Computed values

1. MoS<sub>2</sub>(0001) [R3m] on top of GeO<sub>2</sub>(110) [P4<sub>2</sub>/mnm]: r2SCAN+rVV10 interface separation energy 0.36 J m-2, shortest distance across the interface 3.03 Å, interface dipole potential step ΔV -0.12 eV